Computed values

compound & space group & system & theory & remark & electron work function [eV] \\
\hline
(213)-oriented CuFePt2 surface & I4/mmm & - & r²SCAN & - & 4.76 \\
Sc3Se2S & Immm & (100) surface, 5.6 Å film & HSE & - & 2.84 \\
(11-1)-oriented NiO6RuSr surface & C2 & terminated by 0.5 O (out of 2 O), with 2 O and Ni beneath & r2SCAN+U & - & 5.64 \\
(110)-oriented BaGaN surface & P4/nmm & - & r²SCAN & - & 2.40 \\
(103)-oriented Ge2MnRhSr surface & I-4m2 & Mn-terminated, with Ge beneath & r²SCAN & - & 3.51 \\
(10-10)-oriented Mo9Se11 surface & P63/m & Se-terminated, with 2 Se beneath & r²SCAN & - & 5.45 \\
Zr2C (dizirconium carbide) & P42/mnm & (210) surface & r²SCAN & - & 3.46 \\
(010)-oriented InNTi3 surface & Cmmm & terminated by 2 In, with 2 Ti beneath & r²SCAN & - & 4.30 \\
(0001)-oriented CuGeTm surface & P63/mmc & Tm-terminated, with CuGe beneath & r²SCAN & - & 3.15 \\
(110)-oriented Al2La5Ru3 surface & I213 & LaAl-terminated, with La beneath & r²SCAN & - & 3.20 \\
(10-11)-oriented Re5Sc2Zr surface & R-3m & - & r²SCAN & - & 3.82 \\
(100)-oriented AuSc surface & Pm-3m & terminated by half a layer of Au, with Sc beneath & r²SCAN & - & 4.24 \\
(110)-oriented L10 titanium monoaluminide surface & - & - & r²SCAN & - & 3.98 \\
(001)-oriented AuCaGa6 surface & P4/mmm & Ga-terminated, with 2 Ga beneath & r²SCAN & - & 4.33 \\
(10-11)-oriented In2Ti3 surface & R-3m & 7.8 Å thick layer & HSE & doubtful & 4.11 \\
(100)-oriented C2Nb3Ta surface & Pmn21 & 6.1 Å thick layer & GGA-PBEsol & - & 3.60 \\
(001)-oriented SbSc4Te3 surface & I4/mmm & Sc-terminated, with 2 Te beneath & r2SCAN+rVV10 & - & 3.35 \\
ZrAl8C7 & R-3m & (10-11) surface, ending in C over Zr & r²SCAN & - & 4.96 \\
(100)-oriented NbSb2Ti5 surface & P-4m2 & Ti2Sb-terminated, with Ti beneath & r²SCAN & - & 3.82 \\
michenerite (BiPdTe) & - & (100) surface, BiTe-terminated, with 2 Pd beneath & r2SCAN+rVV10 & - & 4.53 \\
Mo3NbS4Se4 & - & 2D form & GGA-PBEsol & - & 5.61 \\
(100)-oriented Gd3Zn11 surface & Immm & - & r²SCAN & - & 4.12 \\
Hf2WTiO8 & Cmm2 & (010) surface, 10.1 Å film & HISS & doubtful: the run may have ended in a false, metastable or unconverged electronic or spin state & 4.74 \\
(001)-oriented Mn3RuSc2 surface & C2/m & Sc-terminated, with Ru beneath & r²SCAN & - & 3.54 \\
(001)-oriented AuGeP surface & C2 & Ge-terminated, with Au beneath & r²SCAN & - & 4.27 \\
(101)-oriented AlGe3Y2 surface & Pnma & - & r²SCAN & - & 3.15 \\
(110)-oriented AuBe12 surface & I4/mmm & terminated by half a layer of Be, with 2 Be and 2 Be beneath & r²SCAN & - & 4.50 \\
(101)-oriented HfNTa surface & P4/nmm & Hf-terminated, with Ta beneath & r²SCAN & - & 4.20 \\
(110)-oriented B20 AlPd surface & - & Al-terminated, with AlPd beneath & r²SCAN & - & 4.61 \\
AlInSc & - & (11-20) surface slab, about 14 Å thick, with magnesium in place of the outermost aluminum & N12 & - & 3.88 \\
Pd2Hg & P-3m1 & (11-22) surface & r2SCAN+rVV10 & - & 4.69 \\
(010)-oriented GaReSi surface & Fdd2 & - & r²SCAN & - & 4.50 \\